Simulation summary

DFT-r2SCAN gives RhPd2In3 [P4/mmm] a zz component of the Rh electric-field-gradient tensor in its principal axis system of 0.50 ×10²¹ V/m², an asymmetry parameter of the electric field gradient at Rh of 0.00, a zz component of the Pd electric-field-gradient tensor in its principal axis system of 0.97 ×10²¹ V/m², an asymmetry parameter of the electric field gradient at Pd of 0.00, an absolute value of eQV_zz/h at the palladium nucleus of 15.5 MHz and a highest NQR transition frequency for Pd of 4.65 MHz.
DFT-r2SCAN gives Sr2LaRhO6 [P21/c, No. 14] a zz component of the Sr electric-field-gradient tensor in its principal axis system of -4.60 ×10²¹ V/m², an asymmetry parameter of the electric field gradient at Sr of 0.25, an absolute value of eQV_zz/h at the strontium nucleus of 33.9 MHz, a highest NQR transition frequency for Sr of 5.62 MHz, a zz component of the La electric-field-gradient tensor in its principal axis system of 3.01 ×10²¹ V/m² and an asymmetry parameter of the electric field gradient at La of 0.51.
DFT-r2SCAN predicts that La17Al4Si9N33 [F-43m, No. 216] has a zz component of the Al electric-field-gradient tensor in its principal axis system of 1.02 ×10²¹ V/m², an asymmetry parameter of the electric field gradient at Al of 0.00, an absolute value of eQV_zz/h at the aluminum nucleus of 3.61 MHz and a highest NQR transition frequency for Al of 1.08 MHz.
DFT-r2SCAN gives Ca6PdIn5 [Immm, No. 71] a zz component of the Pd electric-field-gradient tensor in its principal axis system of 1.41 ×10²¹ V/m², an asymmetry parameter of the electric field gradient at Pd of 0.83, an absolute value of eQV_zz/h at the palladium nucleus of 22.4 MHz and a highest NQR transition frequency for Pd of 6.10 MHz.
DFT-r2SCAN gives LaCrAsO [P4/nmm, No. 129] a zz component of the La electric-field-gradient tensor in its principal axis system of 5.55 ×10²¹ V/m², an asymmetry parameter of the electric field gradient at La of 0.00, an absolute value of eQV_zz/h at the lanthanum nucleus of 27.6 MHz, a highest NQR transition frequency for La of 5.92 MHz, a zz component of the Cr electric-field-gradient tensor in its principal axis system of 1.54 ×10²¹ V/m² and an asymmetry parameter of the electric field gradient at Cr of 0.00.
r2SCAN+rVV10 predicts that C13H15Cl4NO4 [P21, No. 4] has a zz component of the N electric-field-gradient tensor in its principal axis system of 1.91 ×10²¹ V/m², an asymmetry parameter of the electric field gradient at N of 0.26, an absolute value of eQV_zz/h at the nitrogen nucleus of 0.945 MHz and a highest NQR transition frequency for N of 0.771 MHz.
r2SCAN+rVV10 gives C15H11ClO2 [P21, No. 4] a zz component of the Cl electric-field-gradient tensor in its principal axis system of 34.7 ×10²¹ V/m², an asymmetry parameter of the electric field gradient at Cl of 0.12, an absolute value of eQV_zz/h at the chlorine nucleus of 68.5 MHz and a highest NQR transition frequency for Cl of 34.3 MHz.
r2SCAN+rVV10 gives CsLaI4 [Cmc21, No. 36] a zz component of the Cs electric-field-gradient tensor in its principal axis system of 3.95 ×10²¹ V/m², an asymmetry parameter of the electric field gradient at Cs of 0.48, an absolute value of eQV_zz/h at the cesium nucleus of 0.328 MHz, a highest NQR transition frequency for Cs of 0.069 MHz, a zz component of the La electric-field-gradient tensor in its principal axis system of 6.63 ×10²¹ V/m² and an asymmetry parameter of the electric field gradient at La of 0.33.
DFT-r2SCAN gives Al2Te4O11 [P21/c] a zz component of the Al electric-field-gradient tensor in its principal axis system of -0.64 ×10²¹ V/m², an asymmetry parameter of the electric field gradient at Al of 0.19, an absolute value of eQV_zz/h at the aluminum nucleus of 2.25 MHz and a highest NQR transition frequency for Al of 0.671 MHz.
r2SCAN+U+rVV10 gives Ca5MnBr12 [C2/m, No. 12] a zz component of the Mn electric-field-gradient tensor in its principal axis system of 0.62 ×10²¹ V/m², an asymmetry parameter of the electric field gradient at Mn of 0.01, an absolute value of eQV_zz/h at the manganese nucleus of 4.95 MHz and a highest NQR transition frequency for Mn of 1.49 MHz.
DFT-r2SCAN gives Hf4Ni15Al [P4/mmm, No. 123] a zz component of the Al electric-field-gradient tensor in its principal axis system of -0.16 ×10²¹ V/m², an asymmetry parameter of the electric field gradient at Al of 0.00, an absolute value of eQV_zz/h at the aluminum nucleus of 0.574 MHz and a highest NQR transition frequency for Al of 0.172 MHz.
DFT-r2SCAN gives Ag2Rh2TiS6 [C2/m, No. 12] a zz component of the Ag electric-field-gradient tensor in its principal axis system of 8.85 ×10²¹ V/m², an asymmetry parameter of the electric field gradient at Ag of 0.42, a zz component of the Rh electric-field-gradient tensor in its principal axis system of -0.59 ×10²¹ V/m², an asymmetry parameter of the electric field gradient at Rh of 0.16, a zz component of the Ti electric-field-gradient tensor in its principal axis system of -1.80 ×10²¹ V/m² and an asymmetry parameter of the electric field gradient at Ti of 0.44.
DFT-r2SCAN predicts that NbFe4Ru [F-43m, No. 216] has a zz component of the Nb electric-field-gradient tensor in its principal axis system of 0.00 ×10²¹ V/m², a zz component of the Fe electric-field-gradient tensor in its principal axis system of -5.35 ×10²¹ V/m², an asymmetry parameter of the electric field gradient at Fe of 0.00 and a zz component of the Ru electric-field-gradient tensor in its principal axis system of 0.00 ×10²¹ V/m².
r2SCAN+U+rVV10 gives K3CaCr2Cl9 [P-3m1, No. 164] a zz component of the Ca electric-field-gradient tensor in its principal axis system of -0.52 ×10²¹ V/m², an asymmetry parameter of the electric field gradient at Ca of 0.00, an absolute value of eQV_zz/h at the calcium nucleus of 0.509 MHz, a highest NQR transition frequency for Ca of 0.109 MHz, a zz component of the Cr electric-field-gradient tensor in its principal axis system of 0.07 ×10²¹ V/m² and an asymmetry parameter of the electric field gradient at Cr of 0.00.
DFT-r2SCAN gives CaAg2ZrF8 [I-4, No. 82] a zz component of the Ca electric-field-gradient tensor in its principal axis system of 0.81 ×10²¹ V/m², an asymmetry parameter of the electric field gradient at Ca of 0.00, an absolute value of eQV_zz/h at the calcium nucleus of 0.794 MHz, a highest NQR transition frequency for Ca of 0.170 MHz, a zz component of the Zr electric-field-gradient tensor in its principal axis system of -3.82 ×10²¹ V/m² and an asymmetry parameter of the electric field gradient at Zr of 0.00.
DFT-r2SCAN predicts that CrS2 [Fd-3m] has a zz component of the Cr electric-field-gradient tensor in its principal axis system of 1.56 ×10²¹ V/m², an asymmetry parameter of the electric field gradient at Cr of 0.00, an absolute value of eQV_zz/h at the chromium nucleus of 5.68 MHz, a highest NQR transition frequency for Cr of 2.84 MHz, a zz component of the S electric-field-gradient tensor in its principal axis system of -1.79 ×10²¹ V/m² and an asymmetry parameter of the electric field gradient at S of 0.00.